First-principles data

perovskite KMgF₃ was studied in r2SCAN, where its conventional cell volume equals 62.60 Å³ and its number of atoms in the cell equals 5. Within HSE06, Co6ZnGaSn4 (space group P6/mmm) (remark: doubtful) is found to have a unit cell volume (12 atoms) of 206.5 Å³. Within PBEsol, PtNiAl2 (space group P4/mmm) is found to have a cell volume (4 atoms) of 52.13 Å³ and a volume per atom of 13.03 Å³. NiAu₂CuSn₂ (space group Immm) was studied in vdW-DF2, where its unit cell volume (Z = 2) equals 255.4 Å³. Within r2SCAN+rVV10, CaBrCl (space group P3m1) is found to have a cell volume V (3 atoms) of 89.31 Å³. TaI₄ (space group P4/mcc) was studied in MACE-MPA-0 (machine-learned potential), where its unit-cell volume (10 atoms) equals 454.6 Å³. Cd₄SeTe₃ (space group P-4m2) was studied in Stillinger-Weber (force field), where its unit cell volume equals 258.7 Å³, its number of formula units Z equals 1 and its volume per atom equals 32.34 Å³. Within vdW-DF-C09, Zn2SSe (space group P-4m2) is found to have a unit cell volume (4 atoms) of 82.85 Å³. Within r2SCAN+rVV10, CsAuThSe₃ (space group Cmcm) is found to have a cell volume V of 736.1 Å³ and a number of formula units Z of 4. Within r2SCAN, MgAgIn14 (space group P4/mmm) is found to have a cell volume V of 401.0 Å³ and a number of atoms in the cell of 16. Sn5GeAs6 (space group Cm) was studied in PET-MAD-S 1.6+D3(BJ) (machine-learned potential), where its volume of the conventional unit cell equals 655.7 Å³, its number of atoms in the cell equals 24 and its volume per atom equals 27.32 Å³. MgBe₂ZnSe₄ (space group P-42m) was studied in PBEsol, where its unit cell volume equals 162.7 Å³ and its number of formula units Z equals 1.